Calculated properties

monoclinic HgCd<sub>2</sub>S<sub>2</sub>Te (Cm, #8) | PBEsol | unit cell volume: 334.2 Å³ | number of formula units Z: 2 | volume per atom: 27.85 Å³
tetragonal CoZn<sub>4</sub> intermetallic (I4/m, #87) | r2SCAN | unit cell volume: 129.6 Å³ | number of atoms in the cell: 10
roquesite (InCuS<sub>2</sub>) | r2SCAN | unit cell volume: 338.9 Å³ | number of formula units Z: 4
hexagonal calcium oxide (CaO) (P6<sub>3</sub>mc, #186) | PBEsol | unit cell volume (Z = 4): 139.3 Å³
rhombohedral indium hafnium bromide (In<sub>2</sub>HfBr<sub>6</sub>) (R-3, #148) | r²SCAN+rVV10 | unit cell volume (hexagonal axes, 27 atoms): 851.3 Å³
ilmenite AgSbO<sub>3</sub> (R-3, #148) | r2SCAN | unit cell volume (hexagonal axes): 413.7 Å³ | number of atoms in the cell: 30
FeSi-type AlPt | optB88-vdW | unit cell volume: 119.5 Å³ | number of formula units Z: 4
tetragonal ordered GaAs<sub>0.25</sub>Sb<sub>0.75</sub> (P-4m2, #115) | PBEsol (remark: doubtful: two programs disagree under PBEsol) | unit cell volume: 216.6 Å³ | number of atoms in the cell: 8 | volume per atom: 27.07 Å³